Simulation summary

At the r²SCAN+U level, RbW$_2$MoO$_8$ in P-3m1, No. 164 shows an electron effective mass in the ab plane of 1.4 m0 and an electron effective mass along c of 37 m0.
According to r²SCAN+rVV10, C$_{10}$H$_{18}$Cl$_2$O$_2$ in P2$_1$, No. 4 has an electron m* (∥ a) of 1.9 m0 and a m$_e$* along b of 3.4 m0.
At the r2SCAN meta-GGA level, Rb$_3$TlF$_6$ in I4/mmm, No. 139 shows an electron effective mass in the ab plane of 0.64 m0 and an electron effective mass along c of 0.74 m0.
At the r²SCAN+U level, La$_5$Mo$_2$O$_{12}$ in P1, No. 1 shows an electron effective mass at 4° from the b axis of 4.4 m0 and a conduction-band effective mass at 22° from the normal to the (001) plane of 47 m0.
According to r2SCAN meta-GGA, lanthanum borogermanate stillwellite in P3$_1$, No. 144 has an electron effective mass in the ab plane of 0.67 m0 and an electron effective mass along c of 0.72 m0.
According to r2SCAN meta-GGA, Sr$_3$ZrF$_{10}$ in Cmcm, No. 63 has an electron effective mass along c of 5.2 m0, a m$_e$* along b of 26 m0 and an electron m* (∥ a) of 35 m0.
At the r²SCAN+rVV10 level, Na$_5$At$_4$Cl in I4/mmm, No. 139 shows an electron effective mass in the ab plane of 0.24 m0 and an electron effective mass along c of 0.25 m0.
At the r2SCAN meta-GGA level, CaZrO$_3$ (calcium zirconate) in P4mm, No. 99 shows an electron effective mass in the ab plane of 0.50 m0 and an electron effective mass along c of 4.0 m0.
At the r²SCAN+rVV10 level, GdPoCl in P4/nmm, No. 129 shows an electron effective mass in the ab plane of 0.43 m0 and an electron effective mass along c of 1.2 m0.
At the r²SCAN+rVV10 level, PbInClF$_2$ in P2$_1$/m, No. 11 shows a m$_e$* along b of 0.67 m0, an effective mass m$_n$* for electrons 5° away from the a axis of 1.1 m0 and a conduction-band effective mass at 5° from the normal to the (001) plane of 2.5 m0.
According to r²SCAN+rVV10, (NH$_4$)$_2$PO$_2$NH$_2$S in P-1, No. 2 has an effective electron mass at 23° to the [101] direction of 0.45 m0, an effective electron mass at 16° to the [110] direction of 0.47 m0 and an effective electron mass at 12° to the [1−1−1] direction of 0.49 m0.
At the r²SCAN+rVV10 level, NaAcTe$_2$ in R-3m, No. 166 shows an electron effective mass in the ab plane of 0.43 m0 and an electron effective mass along c of 0.49 m0.
At the r²SCAN+U level, AgCoAsO$_4$ in I-4, No. 82 shows an electron effective mass in the ab plane of 0.38 m0 and an electron effective mass along c of 0.37 m0.
At the r2SCAN meta-GGA level, La$_2$CrO$_2$Se$_2$ in P-1, No. 2 shows an effective electron mass at 20° to the [1−10] direction of 1.1 m0, an effective electron mass at 23° to the [10−1] direction of 1.7 m0 and an effective electron mass at 5° to the [111] direction of 2.2 m0.
According to r2SCAN meta-GGA, Fr3Mg2F7 in I4/mmm has an electron effective mass in the ab plane of 0.41 m0 and an electron effective mass along c of 0.46 m0.
At the r2SCAN meta-GGA level, Mg$_2$MnN$_3$ in Cmc2$_1$, No. 36 shows an electron effective mass along c of 0.78 m0, an electron m* (∥ a) of 3.7 m0 and a m$_e$* along b of 7.7 m0.
At the r²SCAN+rVV10 level, BaCd2Sb2 in P-3m1 shows an electron effective mass in the ab plane of 0.083 m0 and an electron effective mass along c of 8.7 m0.
According to r²SCAN+rVV10, C$_{28}$H$_{14}$F$_{10}$N$_4$ in P-1, No. 2 has an effective electron mass at 17° to the [1−11] direction of 2.3 m0, an effective mass m$_n$* for electrons 28° away from the a axis of 5.5 m0 and an effective electron mass at 18° to the [111] direction of 14 m0.
At the r²SCAN+rVV10 level, Rb5Nb2S4Br9 in Immm shows an electron m* (∥ a) of 1.8 m0 and a m$_e$* along b of 32 m0.
At the r2SCAN meta-GGA level, TiGe2O6 in C2/c shows an electron effective mass m$_e$* at 3° from c of 2.9 m0, a m$_e$* along b of 3.2 m0 and an electron mass in a direction 3° away from the perpendicular to the b–c plane of 3.4 m0.
According to r²SCAN+U, LiCaCrF$_6$ in P312, No. 149 has an electron effective mass in the ab plane of 14 m0 and an electron effective mass along c of 8.7 m0.
According to r²SCAN+rVV10, PbYInBr$_6$ in P-31c, No. 163 has an electron effective mass in the ab plane of 2.0 m0 and an electron effective mass along c of 1.4 m0.
According to r²SCAN+rVV10, RbTlHgCl$_6$ in P312, No. 149 has an electron effective mass in the ab plane of 1.0 m0 and an electron effective mass along c of 0.92 m0.
At the r2SCAN meta-GGA level, Sr$_3$Nb$_2$O$_8$ in R-3m, No. 166 shows an electron effective mass in the ab plane of 0.42 m0 and an electron effective mass along c of 0.57 m0.